DFT results

DFT-HSE06 run on NaLa₂RbTe₄ [No. 10] finished: theoretical density = 4.822 g/cc, mean nearest-neighbor separation = 3.301 Å, cell length a = 8.126 Å, unit-cell parameter b = 4.693 Å, unit-cell parameter c = 8.546 Å, lattice parameter β (conventional cell) = 108.6 deg